* hexagonal YInSeS (P6̄m2): r2SCAN+rVV10 C_V at 50 K 42.8 J/(mol K), C_V at 100 K 72.8 J/(mol K), C_V at 200 K 91.2 J/(mol K), C_V at 298 K 95.6 J/(mol K), C_V at 600 K 98.8 J/(mol K), C_V at 1000 K 99.2 J/(mol K)
* tetragonal tin vanadium oxide (SnVO₄) (I4₁md): r2SCAN+U C_V at 50 K 11.4 J/(mol K), C_V at 100 K 39.0 J/(mol K), C_V at 200 K 84.6 J/(mol K), C_V at 298 K 110.4 J/(mol K), C_V at 600 K 137.4 J/(mol K), C_V at 1000 K 145.2 J/(mol K)
* Cu5O2(AsO4)2 (P-1): r2SCAN C_V at 50 K 61 J/(mol K), C_V at 100 K 146 J/(mol K), C_V at 200 K 260 J/(mol K), C_V at 298 K 321 J/(mol K), C_V at 600 K 389 J/(mol K), C_V at 1000 K 411 J/(mol K)
* cubic intermetallic PdAl₂ (Fm3̄m): r2SCAN C_V at 50 K 14.1 J/(mol K), C_V at 100 K 38.4 J/(mol K), C_V at 200 K 61.5 J/(mol K), C_V at 298 K 68.4 J/(mol K), C_V at 600 K 73.2 J/(mol K), C_V at 1000 K 74.1 J/(mol K)
* tetragonal yttrium iron oxide (YFeO₄) (I4₁/amd): r2SCAN+U C_V at 50 K 18.6 J/(mol K), C_V at 100 K 53.4 J/(mol K), C_V at 200 K 94.2 J/(mol K), C_V at 298 K 115.2 J/(mol K), C_V at 600 K 138.6 J/(mol K), C_V at 1000 K 145.2 J/(mol K)
* MgZnMn2O6 (R3): r2SCAN+U C_V at 50 K 14 J/(mol K), C_V at 100 K 53 J/(mol K), C_V at 200 K 132 J/(mol K), C_V at 298 K 179 J/(mol K), C_V at 600 K 228 J/(mol K), C_V at 1000 K 241 J/(mol K)
* orthorhombic Sb₂Se₃: r2SCAN+rVV10 C_V at 50 K 59.5 J/(mol K), C_V at 100 K 97.5 J/(mol K), C_V at 200 K 116.5 J/(mol K), C_V at 298 K 121.0 J/(mol K), C_V at 600 K 123.5 J/(mol K), C_V at 1000 K 124.5 J/(mol K) [observed: heat capacity 127 J/(mol K) (298 K)]
* orthorhombic CsBaPS₄ (Pnma): r2SCAN+rVV10 C_V at 50 K 63.0 J/(mol K), C_V at 100 K 103.6 J/(mol K), C_V at 200 K 140.0 J/(mol K), C_V at 298 K 155.4 J/(mol K), C_V at 600 K 168.7 J/(mol K), C_V at 1000 K 172.2 J/(mol K)
* cubic Y₃Sb₅O₁₂ (I4̄3m): r2SCAN C_V at 50 K 80 J/(mol K), C_V at 100 K 192 J/(mol K), C_V at 200 K 332 J/(mol K), C_V at 298 K 402 J/(mol K), C_V at 600 K 470 J/(mol K), C_V at 1000 K 488 J/(mol K)
* Heusler Ni2MnSn (Fm-3m): r2SCAN C_V at 50 K 29.6 J/(mol K), C_V at 100 K 66.0 J/(mol K), C_V at 200 K 89.2 J/(mol K), C_V at 298 K 94.8 J/(mol K), C_V at 600 K 98.4 J/(mol K), C_V at 1000 K 99.2 J/(mol K)
* triclinic barium copper aluminum fluoride (Ba₂Cu₂AlF₁₂) (P1̄): r2SCAN C_V at 50 K 73 J/(mol K), C_V at 100 K 178 J/(mol K), C_V at 200 K 304 J/(mol K), C_V at 298 K 359 J/(mol K), C_V at 600 K 405 J/(mol K), C_V at 1000 K 416 J/(mol K)
* alpha-Ca: r2SCAN C_V at 50 K 11.3 J/(mol K), C_V at 100 K 19.8 J/(mol K), C_V at 200 K 23.5 J/(mol K), C_V at 298 K 24.3 J/(mol K), C_V at 600 K 24.8 J/(mol K), C_V at 1000 K 24.9 J/(mol K) [observed: heat capacity 25.31 J/(mol K) (α, fcc, 298 K)]
* β-CsBiS₂ (P2₁/c): r2SCAN+rVV10 C_V at 50 K 50.8 J/(mol K), C_V at 100 K 74.0 J/(mol K), C_V at 200 K 90.8 J/(mol K), C_V at 298 K 95.2 J/(mol K), C_V at 600 K 98.8 J/(mol K), C_V at 1000 K 99.2 J/(mol K)
* monoclinic lithium calcium bromide (Li₂CaBr₄) (C2/m): r2SCAN+rVV10 C_V at 50 K 71.4 J/(mol K), C_V at 100 K 115.5 J/(mol K), C_V at 200 K 151.9 J/(mol K), C_V at 298 K 163.1 J/(mol K), C_V at 600 K 171.5 J/(mol K), C_V at 1000 K 173.6 J/(mol K)
* monoclinic InAsTe₃ (P2₁/m): r2SCAN+rVV10 C_V at 50 K 69.0 J/(mol K), C_V at 100 K 104.0 J/(mol K), C_V at 200 K 119.0 J/(mol K), C_V at 298 K 122.0 J/(mol K), C_V at 600 K 124.0 J/(mol K), C_V at 1000 K 124.5 J/(mol K)
* tetragonal niobium cobalt aluminum antimonide (Nb₂Co₂AlSb) (I4̄2d): r2SCAN C_V at 50 K 21.0 J/(mol K), C_V at 100 K 71.4 J/(mol K), C_V at 200 K 120.0 J/(mol K), C_V at 298 K 135.0 J/(mol K), C_V at 600 K 145.8 J/(mol K), C_V at 1000 K 148.2 J/(mol K)
* hexagonal Cs₂NaAu₃(CN)₆ (P6₃/mmc): r2SCAN C_V at 50 K 149 J/(mol K), C_V at 100 K 223 J/(mol K), C_V at 200 K 313 J/(mol K), C_V at 298 K 353 J/(mol K), C_V at 600 K 392 J/(mol K), C_V at 1000 K 418 J/(mol K)
* L12 TiZn₃: r2SCAN C_V at 50 K 28.0 J/(mol K), C_V at 100 K 64.8 J/(mol K), C_V at 200 K 88.4 J/(mol K), C_V at 298 K 94.4 J/(mol K), C_V at 600 K 98.4 J/(mol K), C_V at 1000 K 99.2 J/(mol K)
* LaAlSi2 (P-3m1): r2SCAN C_V at 50 K 19.6 J/(mol K), C_V at 100 K 49.6 J/(mol K), C_V at 200 K 79.2 J/(mol K), C_V at 298 K 89.2 J/(mol K), C_V at 600 K 96.8 J/(mol K), C_V at 1000 K 98.8 J/(mol K)
* monoclinic AgAsSeS (Pm): r2SCAN C_V at 50 K 46.0 J/(mol K), C_V at 100 K 72.8 J/(mol K), C_V at 200 K 90.0 J/(mol K), C_V at 298 K 94.8 J/(mol K), C_V at 600 K 98.4 J/(mol K), C_V at 1000 K 99.2 J/(mol K)
* hexagonal Gd₂CBr (P6₃/mmc): r2SCAN C_V at 50 K 34.4 J/(mol K), C_V at 100 K 63.2 J/(mol K), C_V at 200 K 84.4 J/(mol K), C_V at 298 K 92.0 J/(mol K), C_V at 600 K 97.6 J/(mol K), C_V at 1000 K 98.8 J/(mol K)
* triclinic yttrium zirconium oxide (YZr₅O₁₂) (P1): r2SCAN C_V at 50 K 41 J/(mol K), C_V at 100 K 131 J/(mol K), C_V at 200 K 272 J/(mol K), C_V at 298 K 346 J/(mol K), C_V at 600 K 418 J/(mol K), C_V at 1000 K 437 J/(mol K)
* Sr5SeS4 (C2/m): r2SCAN+rVV10 C_V at 50 K 76 J/(mol K), C_V at 100 K 167 J/(mol K), C_V at 200 K 223 J/(mol K), C_V at 298 K 237 J/(mol K), C_V at 600 K 246 J/(mol K), C_V at 1000 K 248 J/(mol K)
* orthorhombic NaB₃H₈ (Pmn2₁): r2SCAN+rVV10 C_V at 50 K 24 J/(mol K), C_V at 100 K 53 J/(mol K), C_V at 200 K 86 J/(mol K), C_V at 298 K 115 J/(mol K), C_V at 600 K 186 J/(mol K), C_V at 1000 K 235 J/(mol K)